Mn₂AsO₆ in P4₂/mnm, No. 136 by r2SCAN+U → convex hull distance ΔE_hull 26 meV/atom, DOS(EF) 0.15 per eV per atom, bare Sommerfeld coefficient 3.24 mJ/(mol K²), D_calc 5.37 g/cm3
Pd₃Cu₂Sn in Cmmm, No. 65 by DFT (r2SCAN) → convex hull distance ΔE_hull 46 meV/atom, E_coh per atom 4.18 eV/atom, DOS(EF) 0.33 per eV per atom, bare Sommerfeld coefficient 4.62 mJ/(mol K²), D_calc 10.65 g/cm3, heat of formation with spin-orbit effects included -0.283 eV/atom
Zn7GaAl4 in P-3m1 by DFT (r2SCAN) → convex hull distance ΔE_hull 37 meV/atom, E_coh per atom 2.26 eV/atom, DOS(EF) 0.28 per eV per atom, bare Sommerfeld coefficient 7.9 mJ/(mol K²), D_calc 5.78 g/cm3
Y₆BiSb₂Te₃ in C2/m, No. 12 by r2SCAN+rVV10 → convex hull distance ΔE_hull 3 meV/atom, E_coh per atom 4.95 eV/atom, DOS(EF) 0.39 per eV per atom, bare Sommerfeld coefficient 11.0 mJ/(mol K²), D_calc 6.41 g/cm3, heat of formation with spin-orbit effects included -1.465 eV/atom
Sc₆ZnIn in P4/mmm, No. 123 by DFT (r2SCAN) → convex hull distance ΔE_hull 69 meV/atom, E_coh per atom 3.74 eV/atom, DOS(EF) 0.83 per eV per atom, bare Sommerfeld coefficient 15.68 mJ/(mol K²), D_calc 4.21 g/cm3
Ag₃InF₇ in Cm, No. 8 by DFT (r2SCAN) → convex hull distance ΔE_hull 37 meV/atom, E_coh per atom 3.35 eV/atom, DOS(EF) 0.21 per eV per atom, bare Sommerfeld coefficient 5.5 mJ/(mol K²), D_calc 6.02 g/cm3
LaAg2Zn2 in I4/mmm by DFT (r2SCAN) → convex hull distance ΔE_hull 47 meV/atom, E_coh per atom 2.78 eV/atom, DOS(EF) 0.70 per eV per atom, bare Sommerfeld coefficient 8.30 mJ/(mol K²), D_calc 7.75 g/cm3
LaCu2Sb2O4S2 in I4/mmm by r2SCAN+rVV10 → convex hull distance ΔE_hull 68 meV/atom, E_coh per atom 4.76 eV/atom, DOS(EF) 0.26 per eV per atom, bare Sommerfeld coefficient 6.8 mJ/(mol K²), D_calc 6.11 g/cm3, heat of formation with spin-orbit effects included -1.511 eV/atom
LaAu₂Al in R3̄m, No. 166 by DFT (r2SCAN) → convex hull distance ΔE_hull 78 meV/atom, E_coh per atom 4.36 eV/atom, DOS(EF) 0.70 per eV per atom, bare Sommerfeld coefficient 6.64 mJ/(mol K²), D_calc 10.23 g/cm3, heat of formation with spin-orbit effects included -0.805 eV/atom
Ti₆RhBi₂ in P6̄2m, No. 189 by DFT (r2SCAN) → convex hull distance ΔE_hull 83 meV/atom, E_coh per atom 4.54 eV/atom, DOS(EF) 0.46 per eV per atom, bare Sommerfeld coefficient 9.72 mJ/(mol K²), D_calc 7.90 g/cm3, heat of formation with spin-orbit effects included -0.282 eV/atom
Ag₄CuPd₃O₈ in C2/m, No. 12 by DFT (r2SCAN) → convex hull distance ΔE_hull 71 meV/atom, E_coh per atom 3.53 eV/atom, DOS(EF) 0.40 per eV per atom, bare Sommerfeld coefficient 15.2 mJ/(mol K²), D_calc 7.49 g/cm3
Sr₃Cu₂Sn₄ in C2/m, No. 12 by DFT (r2SCAN) → convex hull distance ΔE_hull 21 meV/atom, E_coh per atom 3.45 eV/atom, DOS(EF) 0.46 per eV per atom, bare Sommerfeld coefficient 9.81 mJ/(mol K²), D_calc 5.53 g/cm3, heat of formation with spin-orbit effects included -0.542 eV/atom